Calculated properties

LuRh₆SiAs₃ (P-6m2) / r2SCAN / unit cell volume (11 atoms) 165.7 Å³ / volume per atom 15.06 Å³
RbMnO₂ (I-42d) / r2SCAN+rVV10 / unit cell volume (16 atoms) 257.6 Å³
LaScTa₂O₈ (P2) / SevenNet-l3i5 (machine-learned potential) / unit cell volume 157.8 Å³ / number of formula units Z 1
zinc-blende SnGe / PET-MAD-S 1.6 (machine-learned potential) / unit cell volume 232.7 Å³ / number of formula units Z 4
Ni₃Co₄Pt₃ (P3m1) / MACE-MPA-0 (machine-learned potential) / unit cell volume (10 atoms) 127.7 Å³
MgHg2S3 (Cm) / LDA / unit cell volume 563.6 Å³ / number of formula units Z 4
KFeF₃ (potassium trifluoroferrate(II)) (I4/mcm) / MACE-MPA-0 (machine-learned potential) / unit cell volume (20 atoms) 299.3 Å³
Pt₂CoNiCu₄Al₈ (Fmm2) / revPBE / unit cell volume 863.7 Å³ / number of formula units Z 4 / volume per atom 13.50 Å³
FeRh₃Al₂ (P4/mmm) / PET-OMat-S (machine-learned potential) / unit cell volume (6 atoms) 81.18 Å³
Rb₂ThCl₆ (P-3m1) / r2SCAN+rVV10 / unit cell volume (Z = 1) 276.4 Å³ / volume per atom 30.71 Å³
LaBe2H7 (Cm) / r2SCAN / unit cell volume 173.6 Å³ / number of formula units Z 2
RaV₂(P₂O₇)₂ (P-1) / r2SCAN+U / unit cell volume 292.1 Å³ / number of formula units Z 1
WSSe (P-3m1) / GFN1-xTB (tight binding) / unit cell volume 107.7 Å³ / number of formula units Z 2
Rb₄PdPtSe₄ (C2/m) / r2SCAN / unit cell volume 591.1 Å³ / number of formula units Z 2
BaSrTi₂O₆ (BST 50/50) (R3m) / rigid-ion Morse (force field) (remark: doubtful) / unit cell volume (hexagonal axes, 30 atoms) 373.9 Å³
Tl₄BSe₃Br (R3m) / PBEsol / unit cell volume (hexagonal axes) 788.4 Å³ / number of formula units Z 3